Calculations on an O-site vacancy in ordered Ga1.5Al0.5O3 (No. 2) (Wyck. 2i, x/a = 0.23, y/b = 0.33, z/c = 0.39) with r²SCAN with HSE06 band edges (remark: further charges may be stable) yield a full width at half maximum of the emission band at 300 K for hole capture at charge 0 of 0.70 eV.
Calculations on F at the O position in Föppl-structure lithium peroxide with r²SCAN with HSE06 band edges (remark: further charges may be stable) yield a full width at half maximum of the emission band at 300 K for electron capture at charge 0 of 0.81 eV.
Calculations on Cl on O's site in MgTi2O2(PO4)2 (P21/c) (site 4e at 0.23 0.16 1.0) with r²SCAN with HSE06 band edges (remark: further charges may be stable) yield a full width at half maximum of the emission band at 300 K for hole capture at charge 0 of 0.72 eV.
Calculations on F at the O position in Sr2PO3N (No. 62) (crystallographic site 4c, frac. coords. [0.5, 0.25, 0.57]) with r²SCAN with HSE06 band edges yield a full width at half maximum of the emission band at 300 K for hole capture at charge -1 of 0.80 eV.
With r²SCAN with HSE06 band edges, we obtain for F at the O position in Bi2Si2O7 (No. 12) (on the 8j site with fractional coordinates 0.25, 0.15, 0.25) (remark: further charges may be stable) a full width at half maximum of the emission band at 300 K for hole capture at charge 0 of 0.75 eV.
Calculations on Co at the Li position in monoclinic lithium nitridoborate (site multiplicity 4, Wyckoff letter e, coordinates 0.24 0.21 0.31) with r²SCAN with HSE06 band edges yield a full width at half maximum of the emission band at 300 K for hole capture at charge 0 of 0.71 eV.
Calculations on N at the O position in aluminium vanadate (No. 2) (Wyck. 2i, x/a = 0.16, y/b = 0.37, z/c = 0.67) with r²SCAN with HSE06 band edges (remark: further charges may be stable) yield a full width at half maximum of the emission band at 300 K for electron capture at charge 0 of 0.70 eV.